| Crystal | Symmetry | Method | Remark | Total magnetic moment [μB/formula unit] |
|---|---|---|---|---|
| Li<sub>2</sub>PaWO<sub>6</sub> | P-1, No. 2 | r2SCAN | - | 1.0 |
| CaCu<sub>3</sub>Si<sub>3</sub>GeO<sub>12</sub> | R-3, No. 148 | LDA | another spin order may be lower | 3.0 |
| CrB-type SrGe | - | r2SCAN | - | 0.00 |
| Sc6Co3IrSn2 | I4mm | PBEsol | another spin order may be lower | 0.56 |
| Rh<sub>2</sub>PdPt<sub>6</sub> | C2/m, No. 12 | r2SCAN | - | 0.00 |
| Y<sub>8</sub>Al<sub>15</sub>TcN<sub>24</sub> | P1, No. 1 | r²SCANh | - | 0.00 |
| Hf<sub>2</sub>O<sub>3</sub>S | Pcca, No. 54 | r2SCAN | - | 0.00 |
| CoPd<sub>2</sub>Ni | Pmm2, No. 25 | PBEsol | another spin order may be lower | 3.20 |